Formula; Space group; System; Method; Electronic heat capacity coefficient γ [mJ/(mol K²)]
RuPtAgAl3; No. 38; -; PBEsol+DMFT; 8.214
MoMn2Al; No. 225; -; PBEsol+DMFT; 37.780
MgTiGa2; No. 123; -; PBEsol+DMFT; 4.332
InNiO3; No. 161; -; PBEsol+DMFT; 13.950
ordered CuS0.5Te0.5; No. 115; (100)-plane biaxial strain: +1.6%; PBEsol+DMFT; 2.648
GeNi3Si2; No. 99; -; PBEsol+DMFT; 8.814
YNi4As2; P42/mnm; -; PBEsol+DMFT; 15.393
VMoSi3Ge; No. 8; -; PBEsol+DMFT; 6.006
2H-VTe2; -; -; PBEsol+DMFT; 22.095
MoAgPt; No. 107; lattice fixed to that of MoRhPt; PBEsol+DMFT; 3.972
TiCrNi6; No. 25; -; PBEsol+DMFT; 37.696
Hf3NbCN3; No. 25; -; PBEsol+DMFT; 5.712